DFT results

[DFT (r2SCAN)] Ti6SiTe2 [P-62m]: unit cell volume = 160.1 Å³, number of formula units Z = 1
[DFT (PBEsol)] fcc Co: unit cell volume = 41.66 Å³, number of atoms in the cell = 4
[DFT (r2SCAN)] B2 PdCu [Pm-3m]: volume of the conventional unit cell = 26.46 Å³, number of atoms in the cell = 2
[PBE+D3(BJ)] Sn3N4 [I-43d]: conventional cell volume = 411.9 Å³, number of formula units Z = 4, volume per atom = 14.71 Å³
[vdW-DF-C09] Al2In2PSb3 [R3m]: cell volume (hexagonal axes) = 720.6 Å³, number of formula units Z = 3
[PET-OMat-S (machine-learned potential)] Hg2Zn5S6Se [Imm2]: unit cell volume = 628.4 Å³, number of formula units Z = 2
[MACE-MPA-0 (machine-learned potential)] Cd3Pd [Pm-3m]: unit cell volume (Z = 1) = 77.21 Å³, volume per atom = 19.30 Å³
[DFT (r2SCAN)] TaBiPb2O6 [P4/mmm]: conventional cell volume (Z = 1) = 153.2 Å³